DFT results

| compound | symmetry | case | functional | remark | result |
|---|---|---|---|---|---|
| orthorhombic SrCaZnAs₂ | Cmc2₁, #36 | conduction-band electrons | HSE06 + SOC | - | thermoelectric power at 600 K and a carrier density of 1e+18 cm⁻³ -485 uV/K; thermoelectric power at 600 K and a carrier density of 1e+19 cm⁻³ -291 uV/K; thermoelectric power at 600 K and a carrier density of 1e+20 cm⁻³ -124 uV/K |
| laurionite-type Pb(OH)Br | - | positive charge carriers (holes) | r2SCAN + SOC | - | thermoelectric power at 600 K and a carrier density of 1e+18 cm⁻³ 723 uV/K; thermoelectric power at 600 K and a carrier density of 1e+19 cm⁻³ 525 uV/K; thermoelectric power at 600 K and a carrier density of 1e+20 cm⁻³ 328 uV/K; thermoelectric power at 600 K and a carrier density of 1e+21 cm⁻³ 142 uV/K |
| hexagonal BaTl₂ | P6₃/mmc, #194 | positive charge carriers (holes) | r2SCAN + SOC | The undoped crystal's own electrons and holes change the coefficient by 10 μV/K or more up to 10²⁰ per cm³ at 300 K, up to 10²⁰ at 600 K and up to 10²¹ at 900 K, and the second set's often at heavier doping and lower temperature too. Those values, of which some even have their sign reversed, hang on the overlap, and on giving electrons and holes the same relaxation time. r2SCAN can close a real gap. HSE06 gives these bands no gap | thermoelectric power at 600 K and a carrier density of 1e+18 cm⁻³ -27 uV/K; thermoelectric power at 600 K and a carrier density of 1e+19 cm⁻³ -26 uV/K; thermoelectric power at 600 K and a carrier density of 1e+20 cm⁻³ -11 uV/K; thermoelectric power at 600 K and a carrier density of 1e+21 cm⁻³ 22 uV/K |
| Ti2Ru3As2 | R3m | holes | r2SCAN + SOC | The undoped crystal's own electrons and holes change the coefficient by 10 μV/K or more up to 10¹⁸ per cm³ at 600 K and up to 10¹⁹ at 900 K, and the second set's often at heavier doping and lower temperature too. Those values hang on the gap, and on giving electrons and holes the same relaxation time. r2SCAN usually makes a gap too narrow. HSE06 gives these bands a gap of 0.86 eV | thermoelectric power at 600 K and a carrier density of 1e+18 cm⁻³ 373 uV/K; thermoelectric power at 600 K and a carrier density of 1e+19 cm⁻³ 371 uV/K; thermoelectric power at 600 K and a carrier density of 1e+20 cm⁻³ 201 uV/K; thermoelectric power at 600 K and a carrier density of 1e+21 cm⁻³ 78 uV/K |
| orthorhombic BaYCuS₃ | Cmcm, #63 | positive charge carriers (holes) | r2SCAN + SOC | - | thermoelectric power at 600 K and a carrier density of 1e+18 cm⁻³ 654 uV/K; thermoelectric power at 600 K and a carrier density of 1e+19 cm⁻³ 457 uV/K; thermoelectric power at 600 K and a carrier density of 1e+20 cm⁻³ 271 uV/K; thermoelectric power at 600 K and a carrier density of 1e+21 cm⁻³ 122 uV/K |
| orthorhombic Cd₂ZnSe₂S | Cmc2₁, #36 | conduction-band electrons | HSE06 + SOC | - | thermoelectric power at 600 K and a carrier density of 1e+18 cm⁻³ -336 uV/K; thermoelectric power at 600 K and a carrier density of 1e+19 cm⁻³ -155 uV/K; thermoelectric power at 600 K and a carrier density of 1e+20 cm⁻³ -47 uV/K |
| trigonal TlAlMo₂O₈ | P-3m1, #164 | conduction-band electrons | HSE06 + SOC | - | thermoelectric power at 600 K and a carrier density of 1e+18 cm⁻³ -822 uV/K; thermoelectric power at 600 K and a carrier density of 1e+19 cm⁻³ -623 uV/K; thermoelectric power at 600 K and a carrier density of 1e+20 cm⁻³ -425 uV/K; thermoelectric power at 600 K and a carrier density of 1e+21 cm⁻³ -227 uV/K |
| CaAgBi | P63mc | holes | HSE06 + SOC | - | thermoelectric power at 600 K and a carrier density of 1e+18 cm⁻³ -60 uV/K; thermoelectric power at 600 K and a carrier density of 1e+19 cm⁻³ -54 uV/K; thermoelectric power at 600 K and a carrier density of 1e+20 cm⁻³ 17 uV/K |